Computed values

Compound	Symmetry	System	Functional	Result
hexagonal NbSe2(0001)/hexagonal Re(10-10) junction, lattice match 2	-	-	r2SCAN+rVV10	W_sep 2.06 J/m^2; shortest interatomic distance across the interface 2.41 Å; contact potential difference Φ(NbSe2) − Φ(Re) 0.942 eV
diamond cubic Si	Fd-3m	Pt_Si-Ge_Si associate	HSE06	association energy (p-type limit, EF = Ev, positive if bound) -0.01 eV; association energy (EF = Ev + Eg/2, positive if bound) -0.08 eV; association energy (n-type limit, EF = Ec, positive if bound) -0.14 eV; association energy (neutral pair from neutral constituents, positive if bound) -0.08 eV